First-principles data

- monoclinic Ba2BiTaO6, uniaxially strained by -3% along [010]: HSE (remark: doubtful) hole effective mass mh* harmonically averaged over directions 0.402 m₀
- Cd2Zn2Se3Te in R3m: r²SCAN hole effective mass mh* harmonically averaged over directions 0.265 m₀
- C8H6F4 in P-1, triclinic: EV93 (remark: doubtful) hole effective mass mh* harmonically averaged over directions 5.928 m₀
- Ca3P2O8 in Cmce, orthorhombic: r²SCAN hole effective mass mh* harmonically averaged over directions 2.907 m₀
- AlIn2GaS2Se4 in P1, triclinic: r2SCAN+D3(BJ)-ATM hole effective mass mh* harmonically averaged over directions 1.259 m₀
- Cu2GaAlO4 in P-3m1: GGA-PBEsol (remark: doubtful: two programs disagree under PBEsol) hole effective mass mh* harmonically averaged over directions 3.143 m₀
- Cd3HgS3Te in Pc, monoclinic: r²SCAN hole effective mass mh* harmonically averaged over directions 0.303 m₀, highest Gamma-point phonon wavenumber of the calculated cell 282.0 1/cm, excess enthalpy over a mechanical mixture of Pmn21 Hg4S3Te and Pmn21 Cd4S3Te 2.165 meV atom⁻¹
- LiAgPb2Cl6 in R3: TASK (remark: doubtful) hole effective mass mh* harmonically averaged over directions 6.405 m₀
- silver dimolybdate in P-1, triclinic: HSE (remark: doubtful) hole effective mass mh* harmonically averaged over directions 2.522 m₀
- SrAu2O2 in I4_1/amd, tetragonal: r²SCAN hole effective mass mh* harmonically averaged over directions 0.363 m₀
- HfPtS4 in P1, triclinic, P = 3 GPa: DFT-LDA hole effective mass mh* harmonically averaged over directions 0.847 m₀
- Pb2Zn2Se3Te in C2, monoclinic: GGA-PBEsol (remark: doubtful) hole effective mass mh* harmonically averaged over directions 0.578 m₀